Calculated properties

Co3H2In3Zr3 (space group P-62m) | r2SCAN | unit-cell volume 163.0 Å³ | number of formula units Z 1
HfN6Nb3V2 (space group P3m1) | PBEsol | unit-cell volume 119.1 Å³ | number of formula units Z 1
Ba4CaO5 (space group I4/m) | MACE-MPA-0 (machine-learned potential) | unit-cell volume (20 atoms) 406.2 Å³ | volume per atom 20.31 Å³
Ca3O4Zn (space group R-3m) | rigid-ion Morse (force field) | unit-cell volume (hexagonal axes) 298.8 Å³ | number of atoms in the cell 24
Be2H2O12S3 (space group P1) | PBE | unit-cell volume 242.8 Å³ | number of formula units Z 1
Cd2SeTe (space group P3m1) | PET-OMAD-S (machine-learned potential) | unit-cell volume 124.6 Å³ | number of formula units Z 1
ZnZr3Ti2 (space group P4/mmm) | HSE06 | unit-cell volume 119.3 Å³ | number of atoms in the cell 6
Zn3S2Te (space group P63mc) | PBEsol+D3(BJ) | unit-cell volume 262.6 Å³ | number of formula units Z 2
Al6AsNP4 (space group P3m1) | OFR2 | unit-cell volume (12 atoms) 228.2 Å³
BiO4V (space group Ama2) | r2SCAN | unit-cell volume (Z = 4) 427.4 Å³ | volume per atom 17.81 Å³
LiInSi2N4 (space group Pc) | r2SCAN | unit-cell volume (16 atoms) 173.6 Å³
BaIn2Mg2Na (space group P-3m1) | r2SCAN | unit-cell volume 184.1 Å³ | number of formula units Z 1 | volume per atom 30.68 Å³
CdNa2S4Si (space group Pmn21) | r2SCAN | unit-cell volume 390.4 Å³ | number of atoms in the cell 16
AgNbO3 (space group P21/c) | SevenNet-0 (machine-learned potential) | unit-cell volume 256.7 Å³ | number of atoms in the cell 20
Ag5Pd4 (space group C2/m) | SCAN | unit-cell volume (Z = 2) 287.2 Å³ | volume per atom 15.95 Å³
Rh3Ta (space group P63/mmc) | SevenNet-0 (machine-learned potential) | unit-cell volume 119.5 Å³ | number of atoms in the cell 8